Simulation summary

Hf4CN3 [Amm2] by GGA-PBEsol -> Debye temperature derived from elastic moduli 433.5 K
orthorhombic Ga2In2P3Sb [#35] by PET-OMAD-S (machine-learned potential) -> Debye temperature derived from elastic moduli 283.9 K
monoclinic Bi2CaS4 [#12] by SevenNet-0 (machine-learned potential) -> Debye temperature derived from elastic moduli 187.6 K
orthorhombic Ge2PbSi [#25] by GGA-PBEsol -> Debye temperature derived from elastic moduli 255.9 K
IrRhZnGa [F-43m] by GGA-PBEsol -> Debye temperature derived from elastic moduli 384.5 K
tetragonal LaPd2Y [#123] by GGA-PBEsol -> Debye temperature derived from elastic moduli 198.8 K
CaZnSi [P-6m2] by LDA -> Debye temperature derived from elastic moduli 413.4 K
orthorhombic Al8AsN7 [#42] by PET-OMAD-S+D3(BJ) (machine-learned potential) -> Debye temperature derived from elastic moduli 742.4 K
Zr2InGa [Cmmm] by MACE-MPA-0 (machine-learned potential) -> Debye temperature derived from elastic moduli 293.5 K
orthorhombic BiCa2MgSb [#36] by r²SCAN -> Debye temperature derived from elastic moduli 229.8 K
rhombohedral GaInN4Sc2 [#166] by GGA-PBEsol -> Debye temperature derived from elastic moduli 597.9 K
monoclinic Be2Cd3STe4 [#8] by r²SCAN -> Debye temperature derived from elastic moduli 221.7 K
rhombohedral CGaW2 [#160] by GGA-PBEsol -> Debye temperature derived from elastic moduli 358.9 K
Sc5TiRu8In2 [P2/m] by GGA-PBEsol -> Debye temperature derived from elastic moduli 386.6 K
Ti3S [Cmcm] by GGA-PBEsol -> Debye temperature derived from elastic moduli 528.7 K
HfAgGa [Amm2] by PET-OMat-S (machine-learned potential) -> Debye temperature derived from elastic moduli 281.4 K
tetragonal Al10Co2NiTi [#139] by EAM (force field) (remark: doubtful: it relaxed to a cell whose proportions differ from the given one's by over 8%) -> Debye temperature derived from elastic moduli 338.9 K
Hf3WN4 [Cmmm] by GGA-PBEsol -> Debye temperature derived from elastic moduli 504.3 K
tetragonal In3Ti [#139] by HSE12s -> Debye temperature derived from elastic moduli 289.0 K
L12 In3U by r²SCAN (remark: not the ground state) -> Debye temperature derived from elastic moduli 233.3 K; vs measured: Debye temperature = 174 K (AuCu3 type, powder, 0 K, calorimetric, approximate, not corrected for antiferromagnetic contribution, low-temperature specific heat)